Calculated properties

Compound	Space group	System	Functional	50% quantile of the κL-weighted phonon frequency distribution [cm⁻¹]	90% quantile of the κL-weighted phonon frequency distribution [cm⁻¹]
BaSr3F8	Pm-3m	at 300 K	DFT (r2SCAN)	55	190